{"formula": "NiZnAl4", "sg": "I41/amd", "xc": "DFT-r2SCAN", "reflectance (450 nm) [%]": 63, "reflectance (550 nm) [%]": 40, "reflectance (633 nm) [%]": 29, "reflectance (650 nm) [%]": 29}
{"formula": "CaGa4", "sg": "C2/m", "xc": "DFT-r2SCAN", "reflectance (450 nm) [%]": 64, "reflectance (550 nm) [%]": 60, "reflectance (633 nm) [%]": 57, "reflectance (650 nm) [%]": 58}
{"formula": "NpSi", "sg": "Cmcm", "xc": "DFT-r2SCAN", "reflectance (450 nm) [%]": 46, "reflectance (550 nm) [%]": 45, "reflectance (633 nm) [%]": 46, "reflectance (650 nm) [%]": 46}
{"formula": "ScRuIn3", "sg": "Pm-3m", "xc": "DFT-r2SCAN", "reflectance (450 nm) [%]": 46, "reflectance (550 nm) [%]": 49, "reflectance (633 nm) [%]": 50, "reflectance (650 nm) [%]": 52}
{"formula": "La3Pd2Au4", "sg": "C2/m", "xc": "DFT-r2SCAN", "reflectance (450 nm) [%]": 45, "reflectance (550 nm) [%]": 36, "reflectance (633 nm) [%]": 42, "reflectance (650 nm) [%]": 45}
{"formula": "RaSrPdO2F2", "sg": "I4mm", "xc": "DFT-r2SCAN", "reflectance (450 nm) [%]": 16, "reflectance (550 nm) [%]": 12, "reflectance (633 nm) [%]": 10, "reflectance (650 nm) [%]": 10}
{"formula": "Rh7SnBi2Te2", "sg": "C2/m", "xc": "DFT-r2SCAN", "reflectance (450 nm) [%]": 61, "reflectance (550 nm) [%]": 62, "reflectance (633 nm) [%]": 64, "reflectance (650 nm) [%]": 63}
{"formula": "KCoOsP2", "sg": "I-4m2", "xc": "DFT-r2SCAN", "reflectance (450 nm) [%]": 43, "reflectance (550 nm) [%]": 45, "reflectance (633 nm) [%]": 41, "reflectance (650 nm) [%]": 42}
{"formula": "NbVCr", "sg": "Imma", "xc": "DFT-r2SCAN", "reflectance (450 nm) [%]": 62, "reflectance (550 nm) [%]": 64, "reflectance (633 nm) [%]": 63, "reflectance (650 nm) [%]": 63}
{"formula": "YRuCu", "sg": "Imma", "xc": "DFT-r2SCAN", "reflectance (450 nm) [%]": 55, "reflectance (550 nm) [%]": 62, "reflectance (633 nm) [%]": 61, "reflectance (650 nm) [%]": 61}
{"formula": "LaCu2Ge2", "sg": "P4/nmm", "xc": "DFT-r2SCAN", "reflectance (450 nm) [%]": 49, "reflectance (550 nm) [%]": 49, "reflectance (633 nm) [%]": 51, "reflectance (650 nm) [%]": 51}
{"formula": "HfWCr", "sg": "Imma", "xc": "DFT-r2SCAN", "reflectance (450 nm) [%]": 60, "reflectance (550 nm) [%]": 65, "reflectance (633 nm) [%]": 63, "reflectance (650 nm) [%]": 63}
{"formula": "ordered NiIn0.5Al0.5", "sg": "P6_3/mmc", "xc": "DFT-r2SCAN", "reflectance (450 nm) [%]": 47, "reflectance (550 nm) [%]": 44, "reflectance (633 nm) [%]": 42, "reflectance (650 nm) [%]": 42}
{"formula": "CaAu6Sn", "sg": "P-1", "xc": "DFT-r2SCAN", "reflectance (450 nm) [%]": 61, "reflectance (550 nm) [%]": 70, "reflectance (633 nm) [%]": 74, "reflectance (650 nm) [%]": 75}
{"formula": "HfNiBC", "sg": "P4/nmm", "xc": "DFT-r2SCAN", "reflectance (450 nm) [%]": 45, "reflectance (550 nm) [%]": 47, "reflectance (633 nm) [%]": 53, "reflectance (650 nm) [%]": 54}
{"formula": "Zr2NbAl", "sg": "P4/mmm", "xc": "DFT-r2SCAN", "reflectance (450 nm) [%]": 60, "reflectance (550 nm) [%]": 52, "reflectance (633 nm) [%]": 52, "reflectance (650 nm) [%]": 53}
{"formula": "SrCa2N", "sg": "R-3m", "xc": "r2SCAN+rVV10", "reflectance (450 nm) [%]": 23, "reflectance (550 nm) [%]": 39, "reflectance (633 nm) [%]": 46, "reflectance (650 nm) [%]": 48}
{"formula": "Y3SbP2", "sg": "P-3m1", "xc": "DFT-r2SCAN", "reflectance (450 nm) [%]": 35, "reflectance (550 nm) [%]": 40, "reflectance (633 nm) [%]": 40, "reflectance (650 nm) [%]": 39}
{"formula": "Sr3Au6Ge2Si", "sg": "P-3m1", "xc": "DFT-r2SCAN", "reflectance (450 nm) [%]": 50, "reflectance (550 nm) [%]": 48, "reflectance (633 nm) [%]": 49, "reflectance (650 nm) [%]": 49}
{"formula": "Sc5Al2Bi", "sg": "I4/mcm", "xc": "DFT-r2SCAN", "reflectance (450 nm) [%]": 42, "reflectance (550 nm) [%]": 45, "reflectance (633 nm) [%]": 52, "reflectance (650 nm) [%]": 52}
{"formula": "La8RhIr3Au3", "sg": "R-3m", "xc": "DFT-r2SCAN", "reflectance (450 nm) [%]": 39, "reflectance (550 nm) [%]": 42, "reflectance (633 nm) [%]": 54, "reflectance (650 nm) [%]": 56}
{"formula": "CaMg4Pd5", "sg": "P4/mmm", "xc": "DFT-r2SCAN", "reflectance (450 nm) [%]": 55, "reflectance (550 nm) [%]": 65, "reflectance (633 nm) [%]": 70, "reflectance (650 nm) [%]": 70}
{"formula": "ZnInSnS4", "sg": "Imma", "xc": "DFT-r2SCAN", "reflectance (450 nm) [%]": 28, "reflectance (550 nm) [%]": 24, "reflectance (633 nm) [%]": 20, "reflectance (650 nm) [%]": 20}
{"formula": "Hf8Pd3In", "sg": "P4/mmm", "xc": "DFT-r2SCAN", "reflectance (450 nm) [%]": 53, "reflectance (550 nm) [%]": 54, "reflectance (633 nm) [%]": 59, "reflectance (650 nm) [%]": 59}
{"formula": "Y4PdGa12", "sg": "Im-3m", "xc": "DFT-r2SCAN", "reflectance (450 nm) [%]": 65, "reflectance (550 nm) [%]": 62, "reflectance (633 nm) [%]": 63, "reflectance (650 nm) [%]": 63}
{"formula": "InGa8Al2", "sg": "C2/m", "xc": "DFT-r2SCAN", "reflectance (450 nm) [%]": 81, "reflectance (550 nm) [%]": 80, "reflectance (633 nm) [%]": 79, "reflectance (650 nm) [%]": 79}
{"formula": "CoPt2Se6", "sg": "C2/m", "xc": "r2SCAN+rVV10", "reflectance (450 nm) [%]": 45, "reflectance (550 nm) [%]": 44, "reflectance (633 nm) [%]": 42, "reflectance (650 nm) [%]": 41}
{"formula": "Sr4InBi", "sg": "Pmmn", "xc": "DFT-r2SCAN", "reflectance (450 nm) [%]": 41, "reflectance (550 nm) [%]": 40, "reflectance (633 nm) [%]": 46, "reflectance (650 nm) [%]": 47}
{"formula": "Ca2Ir2Zn3", "sg": "C2/m", "xc": "DFT-r2SCAN", "reflectance (450 nm) [%]": 48, "reflectance (550 nm) [%]": 56, "reflectance (633 nm) [%]": 58, "reflectance (650 nm) [%]": 58}
{"formula": "CaMg4", "sg": "Immm", "xc": "DFT-r2SCAN", "reflectance (450 nm) [%]": 79, "reflectance (550 nm) [%]": 81, "reflectance (633 nm) [%]": 79, "reflectance (650 nm) [%]": 78}
{"formula": "HfNbFe2", "sg": "Fm-3m", "xc": "DFT-r2SCAN", "reflectance (450 nm) [%]": 58, "reflectance (550 nm) [%]": 56, "reflectance (633 nm) [%]": 59, "reflectance (650 nm) [%]": 58}
{"formula": "SrMgPt2Sn", "sg": "I-4m2", "xc": "DFT-r2SCAN", "reflectance (450 nm) [%]": 42, "reflectance (550 nm) [%]": 52, "reflectance (633 nm) [%]": 61, "reflectance (650 nm) [%]": 62}